Task: estimate the PBE+D3(BJ) result for trigonal ZrSe<sub>2</sub> (space group #164).
Answer: conventional cell volume (Z = 1) 72.95 Å³

Task: estimate the PBEsol result for cubic Sr (space group #229).
Answer: conventional cell volume (2 atoms) 102.5 Å³